Computed values

compound & symmetry & method & remark & magnetic moment [μB/formula unit] \\
\hline
Li1 Mg6 O8 Sc1 & Fm-3m, no. 225 & r2SCAN meta-GGA & - & 0.00 \\
Cr1 S3 Sm1 & Pnma, no. 62 & r2SCAN meta-GGA & 4f moments left out & 0.00 \\
EuMg(CO3)2 & R-3 & r2SCAN meta-GGA & the magnetic order is undecided & 7.0 \\
Be1 S4 Zn3 & R3m, no. 160 & r2SCAN+rVV10 & - & 0.00 \\
Fe2 O24 P6 Sb1 V3 & P1, no. 1 & r2SCAN+U & - & 2.00 \\
Ag1 In1 Se4 Zn2 & P3m1, no. 156 & HSEsol & - & 0.00 \\
C1 Ga1 Mn3 & Pm-3m, no. 221 & DFT (PBEsol) & other calculations of this phase find no net moment & 3.83 \\
La3 Ru7 & P-6, no. 174 & r2SCAN meta-GGA & - & 0.00 \\
Co3 Sb4 Sc4 & Pm, no. 6 & r2SCAN meta-GGA & - & 2.84 \\
ThIr2Ge2 & P4/nmm & r2SCAN meta-GGA & - & 0.00 \\
Be4ZrN4 & I4/m & r2SCAN meta-GGA & - & 0.00 \\
Co16 Mn7 Si8 Ti1 & Fm-3m, no. 225 & r2SCAN meta-GGA & - & 37.00 \\
Ba2 C2 Os1 & P-3m1, no. 164 & r2SCAN meta-GGA & - & 0.00 \\
Cu4 Ge4 Sm3 & Immm, no. 71 & r2SCAN meta-GGA & 4f moments left out & 0.00 \\
Cu2 Pd1 Ti2 Zn2 & R-3m, no. 166 & HSE06 hybrid DFT & other calculations of this phase find no net moment & 1.25 \\
As3 Mo1 Rb1 Re2 & P2_1/m, no. 11 & r2SCAN+rVV10 & - & 0.00 \\
Ca1 Ni1 O9 P2 Sb1 & Pnma, no. 62 & r2SCAN+U & - & 0.00 \\
Be1 F4 Li1 Rb1 & I-4, no. 82 & r2SCAN meta-GGA & - & 0.00 \\
CuSiO3 & P-1 & r2SCAN+U+rVV10 & the magnetic order is undecided & 0.00 \\
B1 Be2 F2 K1 O3 & R32, no. 155 & r2SCAN+rVV10 & - & 0.00 \\
Bi1 Na1 Sr1 & P-62m, no. 189 & r2SCAN meta-GGA & - & 0.00 \\
Hf3 S10 V2 & P-3m1, no. 164 & PBE+D3(BJ) & doubtful; another spin order may be lower & 2.04 \\
N3 Pa1 Ta1 & R3c, no. 161 & r2SCAN meta-GGA & - & 0.32 \\
Ca2 O4 Ti1 & Pnma, no. 62 & r2SCANh & - & 0.00 \\
Ga2PHSe & P-3m1 & rev-vdW-DF2 & - & 0.00 \\
Al6W3O16 & P-1 & r2SCAN+U & - & 0.00 \\
In3Sn & Pm-3m & r2SCAN meta-GGA & - & 0.00 \\
SrIrFeGe2 & I-4m2 & HSE06 hybrid DFT & doubtful: the cells may be in different spin or electronic states, so their differences needn't come from the stated change; another spin order may be lower & 2.33 \\
Al1 P3 Si1 & Pnma, no. 62 & r2SCAN meta-GGA & - & 0.00 \\
Cu3 Nb1 Ni4 O12 & Im-3, no. 204 & r2SCAN+U & - & 6.0 \\
S3 Se1 Zr4 & P-6m2, no. 187 & r2SCAN meta-GGA & - & 0.00 \\
Fe1 Sb2 Ti6 & Fm-3m, no. 225 & DFT (PBE) & - & 0.00 \\